Simulation summary

crystal, symmetry, method, result
CuSeO4·H2O, P-1, r²SCAN and HSE06, wavenumber of the highest-lying longitudinal polar phonon 3546 1/cm
Ca3Al2(SeO3)6, R-3c, HSE06, theoretical energy band gap 5.32 eV